Simulation summary

formula & space group & functional & result \\
\hline
LuMo$_6$AsS$_7$ & P1 & r2SCAN & mass density 5.81 g/cc; energy above the lowest-energy combination of other phases 76 meV per atom; cohesive energy (E$_{coh}$) 5.01 eV per atom; DOS at the Fermi level 0.21 per eV per atom \\
ZrCoAs & F-43m & r2SCAN & mass density 7.65 g/cc; energy above the lowest-energy combination of other phases -3 meV per atom; cohesive energy (E$_{coh}$) 5.32 eV per atom \\